CaMgSbI (R-3m); DFT-HSE06; calculated E_g (1L): 2.11 eV
ordered Mg₀.₂Zn₀.₈O (P3m1); r2SCAN+SOC; σ/τ (undoped, 900 K): 0.00076 ×10¹⁸ per Ω m s
Cr₄GaGeN₂ (P-6m2); DFT-r2SCAN; V_zz(Ga): -12.7 ×10²¹ V/m²; asymmetry parameter of the electric field gradient at Ga: 0.17; Ga quadrupolar coupling constant C_Q (absolute value): 52.4 MHz; highest Ga NQR frequency: 26.3 MHz; V_zz(Ge): -15.7 ×10²¹ V/m²; asymmetry parameter of the electric field gradient at Ge: 0.23
HoAsSe (Pnma), temperature: 300 K; DFT-r2SCAN (remark: metallic, and in good metals electrons carry most of the heat; the lattice part leaves out scattering by electrons, so may be too high); phonon thermal conductivity: 5.8 W/(m·K); lattice contribution to thermal conductivity in the isotopically pure limit: 5.9 W/(m·K); lattice contribution to the thermal conductivity with 100 nm grains: 4.5 W/(m·K); lattice thermal diffusivity: 3.2 mm²/s; volumetric heat capacity at constant volume: 1.81 MJ/(m³ K); heat-capacity-weighted anharmonic phonon linewidth as a percentage of frequency: 0.75
C₁₀H₈N₂Te₂ (P2₁/c); DD-r2SCANH; calculated bandgap: 4.10 eV
In₄Al₂PSb₅ (P3m1), -3% (0001) biaxial strain; r2SCAN+SOC; total energy per atom referenced to zero strain: 19.73 meV atom⁻¹; average in-plane stress (tensile positive): -3.469 GPa
Ba3Sb2 (I-42d); DFT-HSE06; calculated bandgap: 0.58 eV
AcZnPuO₆ (P312); DFT-HSE06; calculated bandgap: 2.79 eV
MgMnB₄ (Pbam), NSP calculation; DFT-r2SCAN; enthalpy of formation: -0.24 eV atom⁻¹
Ba₃CuGa₂ (C2/c); DFT-r2SCAN; volume per atom: 33.3 Å^3/atom
melt-quenched amorphous O₀.₆₆₆₇Ge₀.₃₃₃₃, sulfur on the oxygen site; DFT-HSE06 (remark: this method failed its lab check; a learned potential made the glass; often metastable); standard deviation of the (0/-1) charge transition level above the VBM across sites: 0.30 eV
NaTi₅Se₈ (C2/m); DFT-r2SCAN; C46: 8.9 GPa